First-principles data

With r2SCAN+rVV10, we obtain for Ba₂Bi₂O₂S₃ (C2/m) a maximum phonon frequency of 592 cm⁻¹, a maximum ωLO(Γ) of 592 cm⁻¹, an average phonon wavenumber of 183 cm⁻¹, a θD (from mean phonon frequency) of 351 K, a width of the largest phonon bandgap of 172 cm⁻¹ and a zero-point vibrational energy of 34.0 meV per atom.
With r2SCAN, we obtain for Cs3B6H12S4Br (P63mc) a maximum phonon frequency of 2532 cm⁻¹, a maximum ωLO(Γ) of 2532 cm⁻¹, an average phonon wavenumber of 829 cm⁻¹, a θD (from mean phonon frequency) of 1591 K, a width of the largest phonon bandgap of 1294 cm⁻¹ and a zero-point vibrational energy of 154.2 meV per atom.
Calculations on B1 holmium mononitride with r2SCAN yield a maximum phonon frequency of 583 cm⁻¹, a maximum ωLO(Γ) of 534 cm⁻¹, an average phonon wavenumber of 278 cm⁻¹, a θD (from mean phonon frequency) of 533 K, a width of the largest phonon bandgap of 0 cm⁻¹ and a zero-point vibrational energy of 51.6 meV per atom.
With r2SCAN, we obtain for HfBeSi (P6₃/mmc) a maximum phonon frequency of 726 cm⁻¹, an average phonon wavenumber of 348 cm⁻¹, a θD (from mean phonon frequency) of 667 K, a width of the largest phonon bandgap of 235 cm⁻¹, a zero-point vibrational energy of 64.7 meV per atom and a gravimetric heat capacity at constant volume (298 K) of 0.268 J/(g K).
With r2SCAN+rVV10, we obtain for ZnSnSbAs (Cc) (remark: may be too low, without LO-TO splitting) a maximum phonon frequency of 239 cm⁻¹.
Calculations on rubidium sesquioxide (P1) with r2SCAN (remark: may be too low, without LO-TO splitting) yield a maximum phonon frequency of 1085 cm⁻¹.
Calculations on Ba₂GeSe₄ (Ama2) with r2SCAN+rVV10 yield a maximum phonon frequency of 285 cm⁻¹, a maximum ωLO(Γ) of 285 cm⁻¹, an average phonon wavenumber of 125 cm⁻¹, a θD (from mean phonon frequency) of 240 K, a width of the largest phonon bandgap of 57 cm⁻¹ and a zero-point vibrational energy of 23.3 meV per atom.
Calculations on lanthanum copper oxyselenide (P4/nmm) with r2SCAN yield a maximum phonon frequency of 541 cm⁻¹, a maximum ωLO(Γ) of 541 cm⁻¹, an average phonon wavenumber of 183 cm⁻¹, a θD (from mean phonon frequency) of 351 K, a width of the largest phonon bandgap of 73 cm⁻¹ and a zero-point vibrational energy of 34.0 meV per atom.
Calculations on Sc₆Ru₇Al₁₆ (Fm3̄m) with r2SCAN yield a maximum phonon frequency of 386 cm⁻¹, an average phonon wavenumber of 235 cm⁻¹, a θD (from mean phonon frequency) of 451 K, a width of the largest phonon bandgap of 12 cm⁻¹, a zero-point vibrational energy of 43.7 meV per atom and a gravimetric heat capacity at constant volume (298 K) of 0.456 J/(g K).
With r2SCAN+rVV10, we obtain for Ge₂S₅ (P1̄) a maximum phonon frequency of 499 cm⁻¹, an average phonon wavenumber of 239 cm⁻¹, a θD (from mean phonon frequency) of 458 K, a width of the largest phonon bandgap of 105 cm⁻¹, a zero-point vibrational energy of 44.4 meV per atom and a gravimetric heat capacity at constant volume (298 K) of 0.499 J/(g K).
With r2SCAN+rVV10, we obtain for Cs₃GaSe₃ (P2₁/c) a maximum phonon frequency of 267 cm⁻¹, a maximum ωLO(Γ) of 267 cm⁻¹, an average phonon wavenumber of 99 cm⁻¹, a θD (from mean phonon frequency) of 189 K, a width of the largest phonon bandgap of 39 cm⁻¹ and a zero-point vibrational energy of 18.3 meV per atom.
With r2SCAN, we obtain for fluorite-type AuGa₂ a maximum phonon frequency of 182 cm⁻¹, an average phonon wavenumber of 118 cm⁻¹, a θD (from mean phonon frequency) of 227 K, a width of the largest phonon bandgap of 8 cm⁻¹, a zero-point vibrational energy of 22.0 meV per atom and a gravimetric heat capacity at constant volume (298 K) of 0.216 J/(g K). When AuGa2 (Fm-3m) is measured, the Debye temperature is 196 K (fluorite).
With r2SCAN+rVV10, we obtain for ZnScInTe₃ (Cmcm) a maximum phonon frequency of 245 cm⁻¹ and a maximum ωLO(Γ) of 245 cm⁻¹.
Calculations on cadmium sulphide (R3m) with r2SCAN+rVV10 yield a maximum phonon frequency of 301 cm⁻¹, an average phonon wavenumber of 174 cm⁻¹, a θD (from mean phonon frequency) of 334 K, a width of the largest phonon bandgap of 87 cm⁻¹, a zero-point vibrational energy of 32.4 meV per atom and a gravimetric heat capacity at constant volume (298 K) of 0.320 J/(g K). In experiments on CdS (P63mc), the Debye temperature is 219 K.
Calculations on iron cobaltite (Imma) with r2SCAN+U yield a maximum phonon frequency of 682 cm⁻¹, an average phonon wavenumber of 386 cm⁻¹, a θD (from mean phonon frequency) of 740 K, a width of the largest phonon bandgap of 0 cm⁻¹, a zero-point vibrational energy of 71.7 meV per atom and a gravimetric heat capacity at constant volume (298 K) of 0.544 J/(g K).
With r2SCAN, we obtain for isokite (CaMg(PO₄)F) a maximum phonon frequency of 1117 cm⁻¹, a maximum ωLO(Γ) of 1117 cm⁻¹, an average phonon wavenumber of 445 cm⁻¹, a θD (from mean phonon frequency) of 853 K, a width of the largest phonon bandgap of 255 cm⁻¹ and a zero-point vibrational energy of 82.7 meV per atom.